Formula & Space group & Method & dNN(Ni–Po) [Å] & dNN(Fr–Po) [Å] \\
\hline
NiFr2Po2 & Immm, #71 & r²SCAN+rVV10 & 2.64 & 3.93 \\